DFT results

compound  space group  theory  bulk elastic modulus [GPa]
AgAlP2Se6  C2  r2SCAN+rVV10  32